Calculated properties

Nb2W2CN3 (#156) | optB88-vdW (remark: doubtful: it includes the strain energy of another functional's geometry) | formation enthalpy: -0.84 eV/atom
InAl5PSb5 (#156) | r²SCAN | formation enthalpy: -0.27 eV/atom
ZrSe2S (P21/m) | r2SCAN+rVV10 | formation enthalpy: -1.29 eV/atom
NbSnS2Se2 (#164) | HSE (remark: doubtful: it includes the strain energy of another functional's geometry) | formation enthalpy: -0.64 eV/atom
Zr(SeO3)2 (#14) | r²SCAN | formation enthalpy: -1.79 eV/atom; vs expt.: Zr(SeO3)2 (phase not stated): formation enthalpy -1609.5 kJ/mol, or -1.8535 eV/atom (298.15 K, HF solution calorimetry)
LaBiAl2O6 (#146) | DFT-LDA | formation enthalpy: -2.97 eV/atom
CrVO4 (#74) | r2SCAN+U | formation enthalpy: -2.33 eV/atom
W3MoSO7 (Pm) | rVV10 | formation enthalpy: -1.85 eV/atom
Rb3Pb2US6 (#12) | r2SCAN+rVV10 | formation enthalpy: -1.34 eV/atom
C6H6O6U (Pnnm) | r2SCAN+rVV10 | formation enthalpy: -0.98 eV/atom
ScAl3N4 (#6) | r²SCAN | formation enthalpy: -1.63 eV/atom
Fe2Rh6AlGa3 (#107) | r²SCAN | formation enthalpy: -0.65 eV/atom
InV3O9 (#15) | r²SCAN | formation enthalpy: -2.38 eV/atom
Li2BeS2 (#72) | optB88-vdW (remark: doubtful: it includes the strain energy of another functional's geometry) | formation enthalpy: -1.37 eV/atom
ZrTi2CuIn2 (#139) | r²SCAN | formation enthalpy: -0.21 eV/atom
Ru2Zn3 (#213) | r²SCAN | formation enthalpy: -0.12 eV/atom
BaSiSe3 (#12) | WC | formation enthalpy: -1.12 eV/atom
SrLaAuSTe2 (#63) | PBEsol+D3(BJ) (remark: doubtful: it includes the strain energy of another functional's geometry) | formation enthalpy: -1.42 eV/atom
TiV5C3 (#12) | r²SCAN | formation enthalpy: -0.55 eV/atom
Co2ZnGa5 (#84) | r²SCAN | formation enthalpy: -0.19 eV/atom
HfWO4 (#2) | r2SCAN+U | formation enthalpy: -2.80 eV/atom
Sr2PdLiAs2 (#187) | GGA-PBEsol | formation enthalpy: -0.98 eV/atom
MnGeSi2N5 (#2) | r²SCAN | formation enthalpy: -0.81 eV/atom
TaNbCrRu (P4mm) | r²SCAN | formation enthalpy: -0.22 eV/atom
BeZnGe2As4 (#82) | HSE | formation enthalpy: -0.23 eV/atom
(O2)Al2F8 (#4) | r2SCAN+rVV10 | formation enthalpy: -2.62 eV/atom
La2Au (#62) | r²SCAN | formation enthalpy: -0.63 eV/atom
Ga3AlSb3N (#25) | PET-OMat-S (machine-learned potential) | formation enthalpy: -0.07 eV/atom
MgCdSe2 (#187) | PET-OMAD-S (machine-learned potential) | formation enthalpy: -0.83 eV/atom
BiScGeTe4 (#62) | r²SCAN | formation enthalpy: -0.58 eV/atom
Tl4PbSe3 (#130) | r2SCAN+rVV10 | formation enthalpy: -0.49 eV/atom
BaTeO3 (#160) | r²SCAN | formation enthalpy: -1.99 eV/atom